B₂FeSc in Pnma
functional: DFT (r2SCAN)
zz component of the B electric-field-gradient tensor in its principal axis system: -0.44 ×10²¹ V/m²
EFG asymmetry parameter η at the B site: 0.32
absolute value of eQV_zz/h at the boron nucleus: 0.436 MHz
highest B NQR frequency: 0.222 MHz

MoN₂V in Amm2
functional: HISS
computed bandgap: 0.0 eV

BiF₃OPb in P4/nmm
functional: DFT (r2SCAN)
heat of formation: -2.2 eV/atom

ordered Hf₀.₅Zr₂.₅N in C2
functional: DFT (r2SCAN)
DOS within ~0.4 eV of EF: 0.601 states/eV per atom
frequency of the highest optical mode at Γ in the computed cell: 499.8 cm-1
E_mix (ref. Hf₃N and Zr₃N, both P6322): 0.628 meV/atom

HgS₄SiSr in Ama2
functional: hybrid DFT (HSE06)
volume per atom: 24 A^3/atom

sapphire (aluminum oxide), complex formed by a nitrogen atom occupying an oxygen lattice site and the oxygen vacancy
functional: hybrid DFT (HSE06)
(+1/0) charge transition level above the VBM: 4.09 eV
donor ionization energy (+1/0): 4.02 eV
acceptor ionization energy (0/−1): 4.66 eV
(0/−1) charge transition level below the CBM: 3.45 eV

AgAsS (001) surface in Pnma, 14.8 Å thick
functional: HISS
work function Φ: 5.1 eV

huanzalaite (magnesium tungsten oxide)
functional: PBE+D3
remark: the highest polar mode's
zone-centre transverse optical phonon frequency: 849 cm-1

C₁₁H₉FN₂O₃ in P-1
functional: r²SCAN+rVV10
electron band mass: 7.90 m₀

BiCsO₂ in C2/c
functional: DFT (r2SCAN)
static dielectric constant κ: 12

W2Co3Cu in R-3m
functional: DFT (r2SCAN)
elastic modulus C13: 162.1 GPa
elastic modulus C33: 392.6 GPa
elastic modulus C44: 82.44 GPa
max. atomic spin moment ms: 1.937 μ_B
νH: 0.318
aggregate compressional wave velocity VP: 5.385 km/s

KNa2Tl3I6 in C2/m
functional: r²SCAN+rVV10
zz component of the K electric-field-gradient tensor in its principal axis system: 0.55 ×10²¹ V/m²
EFG asymmetry parameter η at the K site: 0.67
absolute value of eQV_zz/h at the potassium nucleus: 0.807 MHz
highest K NQR frequency: 0.432 MHz
zz component of the Na electric-field-gradient tensor in its principal axis system: -0.167 ×10²¹ V/m²
EFG asymmetry parameter η at the Na site: 0.49

Mg2Rh5BeB2 in P4/mbm
functional: r²SCAN + SOC
remark: The undoped crystal's own electrons and holes change the coefficient by 10 μV/K or more up to 10²¹ per cm³ at 300 K, up to 10²¹ at 600 K and up to 10²¹ at 900 K, and the second set's often at heavier doping and lower temperature too. Those values hang on the overlap, and on giving electrons and holes the same relaxation time. r2SCAN can close a real gap
intrinsic a-axis thermopower at 300 K: -9 μV K⁻¹
intrinsic a-axis thermopower at 600 K: -13 μV K⁻¹
intrinsic a-axis thermopower at 900 K: -12 μV K⁻¹
intrinsic Scc(300 K): 6 μV K⁻¹
intrinsic Scc(600 K): 11 μV K⁻¹
intrinsic Scc(900 K): 16 μV K⁻¹

Cs3Pb2PaSe6 in C2/m
functional: r²SCAN+rVV10
heat of formation: -1.3 eV/atom

Ga₃LiNi₂ in P4/mmm
functional: DFT (r2SCAN)
shear elastic modulus: 43 GPa
elastic modulus: 114 GPa

PbHg2ZnSe4 in Pm
functional: hybrid DFT (HSE06)
average of the 4 shortest interatomic distances from the Hg site: 2.683 Å

CuPdScSi₂ in I-4m2
functional: DFT (r2SCAN)
interband contribution to ε2 at 3 eV: 11
interband contribution to ε2 at 5 eV: 9.7

Ga3AsTeSe2 in Cm, electrons
functional: HSE06 + SOC
maximum power factor per unit relaxation time (PF/τ) at 300 K: 2.5 ×10¹⁰ W/(m K² s)
maximum power factor per unit relaxation time (PF/τ) at 600 K: 8.6 ×10¹⁰ W/(m K² s)
maximum power factor per unit relaxation time (PF/τ) at 900 K: 18 ×10¹⁰ W/(m K² s)

Ho₃Os₄Si₁₃ in Pm-3n
functional: DFT (r2SCAN)
spectral reflectance R(λ) at 450 nm: 46 %
spectral reflectance R(λ) at 550 nm: 47 %
spectral reflectance R(λ) at 633 nm: 48 %
spectral reflectance R(λ) at 650 nm: 48 %

HfSn₂ in Cmcm, (001) plane strained biaxially by -2.25%
functional: DFT (LDA)
DOS within ~0.2 eV of EF: 0.387 states/eV per atom

Al2SbP in I-42d, at 600 K
functional: r²SCAN+rVV10
median phonon mean free path for heat conduction: 230 nm
κ-weighted median phonon speed: 3.0 km/s
median relaxation time of heat-carrying phonons: 74 ps

titanium aluminum carbide 312 MAX phase
functional: rev-vdW-DF2
unit cell dimension a: 3.068 Å
c: 18.561 Å
experimental value: a = 3.07, c = 18.58 Å (polycrystal)

AlN (aluminum nitride) in Fm-3m, (100)-oriented surface, AlN termination above AlN, from the bulk band edges
functional: hybrid DFT (HSE06)
E_vac − E_CBM: -0.8 eV
experimental value: AlN (wurtzite, P63mc): surface electron affinity 1.9 eV (298 K)

GaY₂Zn₅ in Cmcm
functional: DFT (r2SCAN)
bulk resistivity times mean free path along the axis where the product is largest: 31.9 ×10⁻¹⁶ Ω m²

PdPt4Ni3 in I4/mmm
functional: EAM (force field)
softest optical mode frequency at q = 0 (negative if unstable): 78.02 cm-1

K₂Po₄Rb₂Zr in I4₁/acd
functional: DFT (r2SCAN)
heat of formation: -1.0 eV/atom

Cd₂Hg (100) surface in I4/mmm
functional: r²SCAN+rVV10
work function Φ: 4.1 eV

Co₃Nb₂Ru₇ in Pm
functional: SevenNet-0 (machine-learned potential)
remark: without LO-TO splitting
highest optical phonon frequency at Γ: 259 cm-1

AuGeSrZn₂ in I4mm
functional: PET-OMat-S (machine-learned potential)
volume per atom: 21 A^3/atom

BaNiO₈Se₂ in R-3
functional: r²SCAN+U
magnetic moment: 0.2 Bohr magnetons per atom

Sc₄SeSiTe₂ in P2/m
functional: DFT (r2SCAN)
second-order elastic constant C11: 133 GPa
second-order elastic constant C12: 37.7 GPa
second-order elastic constant C13: 47.7 GPa
second-order elastic constant C22: 135 GPa
second-order elastic constant C23: 50.0 GPa
second-order elastic constant C33: 127 GPa

BaLaAlS4 in P21/m
functional: r²SCAN+rVV10
remark: elastically unstable
second-order elastic constant C11: 85.7 GPa
second-order elastic constant C12: 22.3 GPa
second-order elastic constant C13: 33.4 GPa
second-order elastic constant C22: 77.7 GPa
second-order elastic constant C23: 19.2 GPa
second-order elastic constant C33: 99.9 GPa